First-principles data

r²SCAN+rVV10 predicts that Cs₂CdGeS₄ (Fddd) has a calculated band gap E_g of 2.94 eV.
MACE-MPA-0 (machine-learned potential) predicts that Co2NiGe2 (R3m) (at 8 GPa) has a minimum optical phonon frequency ω_min at the Γ point (imaginary modes negative) of 141.9 1/cm.